Computed values

r2SCAN+rVV10 predicts that La₄SiSb₂ (space group #122) has an electric field gradient V_zz at La of -6.91 ×10²¹ V/m², an EFG asymmetry parameter η at the La site of 0.87, a size of the La NMR quadrupolar coupling C_Q of 34.4 MHz, a maximum lanthanum nuclear quadrupole resonance (NQR) frequency of 6.79 MHz, an electric field gradient V_zz at Si of 2.10 ×10²¹ V/m² and an EFG asymmetry parameter η at the Si site of 0.00.
r2SCAN gives CaZn₂Sn₂ (space group #12) an electric field gradient V_zz at Ca of 0.33 ×10²¹ V/m², an EFG asymmetry parameter η at the Ca site of 0.21, a size of the Ca NMR quadrupolar coupling C_Q of 0.322 MHz, a maximum calcium nuclear quadrupole resonance (NQR) frequency of 0.069 MHz, an electric field gradient V_zz at Zn of -2.33 ×10²¹ V/m² and an EFG asymmetry parameter η at the Zn site of 0.92.